Calculated properties

We ran r²SCAN on B on N's site next to N on B's site in h-BN (P63/mmc) and found that its E_b (B_N (q = 0) + N_B (q = +1) -> (B_N-N_B) (q = +1), positive if bound) is 5.10 eV, its E_b (B_N (q = 0) + N_B (q = 0) -> (B_N-N_B) (q = 0), positive if bound) is 6.87 eV and its E_b (B_N (q = -2) + N_B (q = 0) -> (B_N-N_B) (q = -2), positive if bound) is 8.84 eV.

When the complex formed by a substitutional Si impurity at the Ge site and a substitutional N impurity at the O site in rutile GeO2 (No. 136) is calculated with HSE06, the E_b (N_O (q = 0) + Si_Ge (q = 0) -> (N_O-Si_Ge) (q = 0), positive if bound) is 0.07 eV and the E_b (N_O (q = -1) + Si_Ge (q = 0) -> (N_O-Si_Ge) (q = -1), positive if bound) is -0.13 eV.

When the complex formed by an Al vacancy and a substitutional Cl impurity at the O site in α-Al2O3 (No. 167) is calculated with r²SCAN (remark: Cl_O–v_Al can rearrange into a lower defect; v_Al can rearrange into a lower defect), the E_b (Cl_O (q = +1) + V_Al (q = 0) -> (Cl_O-V_Al) (q = +1), positive if bound) is 2.97 eV, the E_b (Cl_O (q = +1) + V_Al (q = -1) -> (Cl_O-V_Al) (q = 0), positive if bound) is 3.12 eV, the E_b (Cl_O (q = +1) + V_Al (q = -2) -> (Cl_O-V_Al) (q = -1), positive if bound) is 3.12 eV and the E_b (Cl_O (q = +1) + V_Al (q = -3) -> (Cl_O-V_Al) (q = -2), positive if bound) is 3.00 eV.

When the complex formed by F at an interstitial site and a substitutional Ga impurity at the Si site in zincblende Si0.5Ge0.5 (No. 216) (ordered alloy) is calculated with HSE06 (remark: Ga_Si–F_i(0) can rearrange into a lower defect; Ga_Si–F_i can rearrange into a lower defect; F_i can rearrange into a lower defect), the E_b (E_F = E_v + E_g/2, positive if bound) is 0.08 eV and the E_b (neutral pair from neutral constituents, positive if bound) is 1.17 eV.

When C on Si's site next to a vacancy of Si in beta-Si3N4 (P63/m) is calculated with HSE06 (remark: some electrons of C_Si–v_Si(-6) may be the host's own; C_Si–v_Si(-6) may not be converged; C_Si–v_Si can rearrange into a lower defect; C_Si(-4) can rearrange into a lower defect; some electrons of C_Si(-4) may be the host's own; C_Si(-4) may not be converged; v_Si(-4) may not be converged; v_Si can rearrange into a lower defect), the E_b (n-type limit, E_F = E_c, positive if bound) is -1.94 eV.

We ran PBE0 on an oxygen divacancy in baddeleyite (O2Zr) and found that its E_b (V_O (q = -1) + V_O (q = -1) -> (V_O-V_O) (q = -2), positive if bound) is 0.23 eV.

We ran PBE0 on the complex formed by H at an interstitial site and a Zr vacancy in ordered Hf0.5Zr0.5O2 (No. 7) (ordered alloy) (remark: v_Zr can rearrange into a lower defect) and found that its E_b (V_Zr (q = -2) + H_i (q = +1) -> (V_Zr-H_i) (q = -1), positive if bound) is 1.79 eV and its E_b (V_Zr (q = -4) + H_i (q = +1) -> (V_Zr-H_i) (q = -3), positive if bound) is 2.31 eV.

When the complex formed by a substitutional Pt impurity and a substitutional In impurity in diamond cubic Si (No. 227) is calculated with r²SCAN, the E_b (In_Si (q = -1) + Pt_Si (q = +1) -> (In_Si-Pt_Si) (q = 0), positive if bound) is 0.88 eV and the E_b (In_Si (q = -1) + Pt_Si (q = 0) -> (In_Si-Pt_Si) (q = -1), positive if bound) is 0.57 eV.

When the complex formed by a substitutional In impurity at the Zn site and a substitutional In impurity at the Zn site in wurtzite OZn is calculated with PBE0, the E_b (In_Zn (q = +1) + In_Zn (q = +1) -> (In_Zn-In_Zn) (q = +2), positive if bound) is -0.50 eV.

When the complex formed by a substitutional Zr impurity at the Hf site and a substitutional Sc impurity at the Hf site in ferroelectric orthorhombic HfO2 is calculated with HSE06 (remark: the host may rearrange around Sc_Hf(+1)), the E_b (Sc_Hf (q = +1) + Zr_Hf (q = 0) -> (Sc_Hf-Zr_Hf) (q = +1), positive if bound) is -0.04 eV.

We ran PBE0 on the complex formed by a substitutional Mo impurity at the In site and a substitutional C impurity at the O site in bixbyite In2O3 (No. 206) (remark: a level of C_O–Mo_In may be missing) and found that its E_b (C_O (q = +2) + Mo_In (q = +1) -> (C_O-Mo_In) (q = +3), positive if bound) is 0.61 eV.

When the complex formed by a substitutional Mg impurity at the Al site and a substitutional Ga impurity at the Al site in wurtzite AlN is calculated with PBE0, the E_b (Ga_Al (q = 0) + Mg_Al (q = 0) -> (Ga_Al-Mg_Al) (q = 0), positive if bound) is 0.02 eV and the E_b (Ga_Al (q = 0) + Mg_Al (q = -1) -> (Ga_Al-Mg_Al) (q = -1), positive if bound) is -0.02 eV.

We ran HSE06 on the complex formed by a C vacancy and a substitutional As impurity at the Si site in 4H-CSi (No. 186) and found that its E_b (As_Si (q = +1) + V_C (q = +2) -> (As_Si-V_C) (q = +3), positive if bound) is -0.23 eV, its E_b (As_Si (q = +1) + V_C (q = +1) -> (As_Si-V_C) (q = +2), positive if bound) is 0.70 eV, its E_b (As_Si (q = +1) + V_C (q = 0) -> (As_Si-V_C) (q = +1), positive if bound) is 1.59 eV, its E_b (As_Si (q = +1) + V_C (q = -1) -> (As_Si-V_C) (q = 0), positive if bound) is 2.27 eV and its E_b (As_Si (q = +1) + V_C (q = -2) -> (As_Si-V_C) (q = -1), positive if bound) is 2.61 eV.

When the complex formed by a substitutional Se impurity at the P site and a substitutional Be impurity at the In site in cubic InP (No. 216) is calculated with HSE06, the E_b (p-type limit, E_F = E_v, positive if bound) is 0.43 eV, the E_b (E_F = E_v + E_g/2, positive if bound) is 0.43 eV, the E_b (n-type limit, E_F = E_c, positive if bound) is 0.43 eV and the E_b (neutral pair from neutral constituents, positive if bound) is 1.78 eV.

When the complex formed by H at an interstitial site and a substitutional Li impurity at the Ga site in β-Ga2O3 is calculated with PBE0, the E_b (Li_Ga (q = 0) + H_i (q = +1) -> (Li_Ga-H_i) (q = +1), positive if bound) is 0.84 eV, the E_b (Li_Ga (q = -1) + H_i (q = +1) -> (Li_Ga-H_i) (q = 0), positive if bound) is 1.14 eV and the E_b (Li_Ga (q = -2) + H_i (q = +1) -> (Li_Ga-H_i) (q = -1), positive if bound) is 1.42 eV.

We ran HSE06 on the complex formed by a substitutional Y impurity at the Ti site and a substitutional Al impurity at the Ti site in anatase O2Ti (remark: the host may rearrange around Al_Ti–Y_Ti(+1); a lower state of Al_Ti–Y_Ti(+1) may be missing; the host may rearrange around Al_Ti(+1); the host may rearrange around Y_Ti(+1)) and found that its E_b (Fermi level at the host's own trapped hole's level, positive if bound) is 0.75 eV.

When the complex formed by a substitutional Y impurity at the Ca site and a substitutional Na impurity at the Ca site in alpha-CaF2 is calculated with HSE06, the E_b (Fermi level at the host's own trapped hole's level, positive if bound) is -0.08 eV, the E_b (E_F = E_v + E_g/2, positive if bound) is 0.56 eV and the E_b (neutral pair from neutral constituents, positive if bound) is 8.24 eV.

We ran PBE0 on the complex formed by a Ga vacancy and a substitutional Li impurity at the Zn site in InGaZnO4 (indium gallium zinc oxide) (No. 10) (ordered alloy) (remark: Li_Zn–v_Ga(0) can rearrange into a lower defect; Li_Zn–v_Ga can rearrange into a lower defect; the host may rearrange around v_Ga(0); v_Ga can rearrange into a lower defect) and found that its E_b (Li_Zn (q = 0) + V_Ga (q = 0) -> (Li_Zn-V_Ga) (q = 0), positive if bound) is 1.52 eV.

We ran HSE06 on the complex formed by H at an interstitial site and a substitutional Zr impurity at the Si site in alpha-quartz O2Si and found that its E_b (p-type limit, E_F = E_v, positive if bound) is 0.36 eV, its E_b (E_F = E_v + E_g/2, positive if bound) is 0.36 eV, its E_b (n-type limit, E_F = E_c, positive if bound) is 0.50 eV and its E_b (neutral pair from neutral constituents, positive if bound) is 0.32 eV.

We ran PBE0 on the complex formed by antisite Si on the Hf sublattice and a substitutional P impurity at the Si site in HfO4Si (No. 141) and found that its E_b (P_Si (q = +1) + Si_Hf (q = 0) -> (P_Si-Si_Hf) (q = +1), positive if bound) is 0.64 eV and its E_b (P_Si (q = +1) + Si_Hf (q = -1) -> (P_Si-Si_Hf) (q = 0), positive if bound) is 0.82 eV.

We ran r²SCAN on a vacancy of S next to a vacancy of W in 2H-WS2 (P63/mmc) (remark: a lower state of v_S–v_W(-1) may be missing) and found that its E_b (V_S (q = 0) + V_W (q = -1) -> (V_S-V_W) (q = -1), positive if bound) is 1.81 eV.

We ran PBE0 on the complex formed by a substitutional Ga impurity at the Mg site and a substitutional Al impurity at the Mg site in B1 MgO and found that its E_b (Al_Mg (q = +1) + Ga_Mg (q = +1) -> (Al_Mg-Ga_Mg) (q = +2), positive if bound) is -0.41 eV and its E_b (Al_Mg (q = +1) + Ga_Mg (q = -1) -> (Al_Mg-Ga_Mg) (q = 0), positive if bound) is 0.37 eV.

We ran HSE06 on the complex formed by F at an interstitial site and a substitutional C impurity at the Ga site in wurtzite GaN (remark: C_Ga–F_i(+2) can rearrange into a lower defect; C_Ga–F_i can rearrange into a lower defect; F_i can rearrange into a lower defect) and found that its E_b (C_Ga (q = +1) + F_i (q = +1) -> (C_Ga-F_i) (q = +2), positive if bound) is 1.16 eV.

We ran r²SCAN on the complex formed by a substitutional P impurity at the Te site and a substitutional Cl impurity at the Te site in ZnTe (zinc telluride) (No. 216) and found that its E_b (Cl_Te (q = +1) + P_Te (q = -1) -> (Cl_Te-P_Te) (q = 0), positive if bound) is 0.42 eV.

When the complex formed by a Te vacancy and a substitutional In impurity at the Cd site in zincblende CdTe is calculated with HSE06, the E_b (In_Cd (q = +1) + V_Te (q = +2) -> (In_Cd-V_Te) (q = +3), positive if bound) is -0.92 eV, the E_b (In_Cd (q = +1) + V_Te (q = 0) -> (In_Cd-V_Te) (q = +1), positive if bound) is 0.62 eV and the E_b (In_Cd (q = +1) + V_Te (q = 0) + 2 e⁻ -> (In_Cd-V_Te) (q = -1), positive if bound) is 0.73 eV.

When the complex formed by a substitutional Si impurity at the La site and a substitutional Hf impurity at the La site in A-La2O3 is calculated with HSE06, the E_b (E_F = E_v + E_g/2, positive if bound) is 0.34 eV.

When the complex formed by a substitutional P impurity at the Si site and a substitutional F impurity at the O site in sinoite (N2OSi2) is calculated with r²SCAN (remark: some electrons of F_O–P_Si(-4) may be the host's own; F_O–P_Si(-4) may not be converged; some electrons of P_Si(-3) may be the host's own), the E_b (F_O (q = -1) + P_Si (q = -3) -> (F_O-P_Si) (q = -4), positive if bound) is 1.09 eV.

When the complex formed by a substitutional Zn impurity at the Ga site and a substitutional Si impurity at the Ga site in cubic GaP is calculated with HSE06, the E_b (p-type limit, E_F = E_v, positive if bound) is 0.37 eV, the E_b (E_F = E_v + E_g/2, positive if bound) is 0.37 eV, the E_b (n-type limit, E_F = E_c, positive if bound) is 0.37 eV and the E_b (neutral pair from neutral constituents, positive if bound) is 2.61 eV.

We ran PBE0 on the complex formed by a substitutional Y impurity at the Zr site and a substitutional N impurity at the O site in O4SiZr (No. 141) (remark: N_O–Y_Zr(+4) may not be converged; the host may rearrange around N_O–Y_Zr(+4); N_O(+5) can rearrange into a lower defect; N_O(+5) may not be converged; the host may rearrange around N_O(+5)) and found that its E_b (N_O (q = +5) + Y_Zr (q = -1) -> (N_O-Y_Zr) (q = +4), positive if bound) is 1.90 eV.

When the complex formed by a substitutional Si impurity at the B site and a substitutional Be impurity at the B site in c-AsB is calculated with r²SCAN, the E_b (Be_B (q = -1) + Si_B (q = +1) -> (Be_B-Si_B) (q = 0), positive if bound) is 0.48 eV.

We ran HSE06 on the complex formed by a substitutional W impurity at the Mo site and a substitutional N impurity at the S site in 2H-MoS2 (No. 194) and found that its E_b (N_S (q = 0) + W_Mo (q = 0) -> (N_S-W_Mo) (q = 0), positive if bound) is 0.07 eV and its E_b (N_S (q = -1) + W_Mo (q = 0) -> (N_S-W_Mo) (q = -1), positive if bound) is 0.07 eV.